(011)-oriented Fe7Co surface in Immm, top layer Fe, then Co; r²SCAN; vacuum work function 4.42 eV
(100)-oriented Co2NiAl surface in I-4m2, slab thickness = 7.3 Å; r²SCAN (remark: doubtful); vacuum work function 4.69 eV
(001)-oriented TiFeP surface in Pnma, slab thickness = 6.7 Å; r²SCAN (remark: doubtful); vacuum work function 3.93 eV
(10-10)-oriented CaCu2Al surface in R-3m, slab thickness = 12.1 Å; HSE06; vacuum work function 3.58 eV
(001)-oriented La2Ni4GaP3 surface in P-4m2, top layer Ni, then GaP; r²SCAN; vacuum work function 4.34 eV
(10-12)-oriented PrAgPb surface in P63mc, top layer Pb, then Ag and 2 Pr; r²SCAN; vacuum work function 3.74 eV
(101)-oriented KCd11(CN2)12 surface in C2/m; r²SCAN; vacuum work function 5.24 eV
Ni2Ge in Pnma, (101) surface, no spin; r²SCAN; vacuum work function 4.84 eV
(100)-oriented TiRuAgAl surface in I-4m2, slab thickness = 7.5 Å; AM05; vacuum work function 3.85 eV
Ba4LaO5 in I4, (101) surface, ending in O over Ba and O; r²SCAN; vacuum work function 2.26 eV
CsCl-type TmCd in Pm-3m, (211) surface; r²SCAN; vacuum work function 3.49 eV
(001)-oriented CuAuSn surface in I4/mmm, top layer Sn, then Au; r²SCAN; vacuum work function 4.61 eV